DFT results

formula  space group  system  theory  remark  result
K2AcBiS4  P2/m  -  r²SCAN  -  calculated direct band gap 2.484 eV
Li2FeSiO4  P21/c  at 600 K  r2SCAN+U  -  phonon frequency below which 50% of the heat is carried for a grain size of 100 nm 79 cm⁻¹; phonon frequency below which 90% of the heat is carried for a grain size of 100 nm 204 cm⁻¹
RbAgMoO4  P2_1/m  -  r²SCAN  -  conduction-band effective mass 2.50 m_e
SrCaMn2O6  I-42m  -  r2SCAN+U  -  Ca NQCC (absolute value) 2.06 MHz; highest-frequency Ca NQR line 0.441 MHz; zz component of the Mn electric-field-gradient tensor in its principal axis system 1.06 ×10²¹ V/m²; EFG asymmetry parameter η at the Mn site 0.00; Mn NQCC (absolute value) 8.49 MHz; highest-frequency Mn NQR line 2.55 MHz
Ti(11-20)/monolayer HfSe2 junction  -  -  r2SCAN+rVV10  the sheet didn't stay whole  unrelaxed interfacial cleavage energy 2.71 J/m^2; interlayer distance 1.71 angstrom; contact work function 3.25 eV; VL shift on addition of the two-dimensional layer 1.55 eV
PrVGe3  P6_3/mmc  (10-11) slab, outermost layer 2 Ge, subsurface V  r²SCAN  -  work function Φ 4.72 eV
RhCuAl6  Fm-3m  -  PBEsol  -  bulk modulus B 122 GPa
Pd2Pt6Zr  Imm2  -  r²SCAN  -  volume per atom 15.6 Å³/atom
Zr2Ni3P3  Pnma  -  PBEsol  -  a-axis resistivity at room temperature 90 micro-ohm cm; 300 K resistivity in the b direction 62 micro-ohm cm; ρ (I ∥ c) at room temperature 89 micro-ohm cm
LaRuCoSi2  I-4m2  -  TPSS  doubtful: it includes the strain energy of another functional's geometry  formation energy from the elements -0.78 eV per atom
AgHg2GaS4  I-42m  -  r²SCAN  -  single-crystal elastic constant C33 73.34 GPa; single-crystal elastic constant C44 23.20 GPa; VRH Poisson's ratio 0.375; vL (polycrystal) 3.726 km/s; S-wave velocity of the polycrystalline material 1.666 km/s; Debye characteristic temperature from elastic data 194.6 K
Ta3SBr7  Cm  mobile electrons  r2SCAN with spin–orbit coupling  The undoped crystal's own electrons and holes change the coefficient by 10 μV/K or more up to 10¹⁹ per cm³ at 900 K, and the second set's often at heavier doping and lower temperature too. Those values hang on the gap, and on giving electrons and holes the same relaxation time. r2SCAN usually makes a gap too narrow. HSE06 gives these bands a gap of 1.58 eV  peak thermoelectric power factor per relaxation time at room temperature 9.6 ×10¹⁰ W/(m K² s); peak thermoelectric power factor per relaxation time at 600 K 12 ×10¹⁰ W/(m K² s); peak thermoelectric power factor per relaxation time at 900 K 10 ×10¹⁰ W/(m K² s)
PbSi4C4Sn  P3m1  -  LDA  -  volume per atom 14.0 Å³/atom
Tb3FeGaS7  P6_3  -  r2SCAN and HSE06  -  optical dielectric constant 6.53; phonon contribution to the static permittivity 9.33; refraction index 2.55; optical birefringence 0.044; below-bandgap Fresnel reflectance 0.191; electronic polarizability 38.3 Å³ per formula unit
sodium orthogermanate  P-1  -  r²SCAN  -  volume per atom 13.4 Å³/atom
BaSr2Al  P4/mmm  -  r²SCAN  -  total magnetic moment per atom 0.00 μB per atom